* Pb2CaFeO4 in No. 47: PBE+U (remark: another spin order may be lower) total spin moment per formula unit 3.96 μB
* Ba2MgWN4 in I-4: HSE total spin moment per formula unit 0.00 μB
* Na2SrCdAs2 in No. 26: r²SCAN+rVV10 total spin moment per formula unit 0.00 μB
* SrScFeO4 in No. 19: r²SCAN total spin moment per formula unit 0.00 μB
* Ba4V3O10 in No. 42: PBE+U (remark: another spin order may be lower) total spin moment per formula unit 2.99 μB
* Ba4CeMn3O12 in R-3m: r²SCAN+U total spin moment per formula unit 0.00 μB
* V5Rh3 in No. 115: r²SCAN total spin moment per formula unit 0.60 μB
* KCdPuCl6 in No. 163: r²SCAN+U total spin moment per formula unit 5.00 μB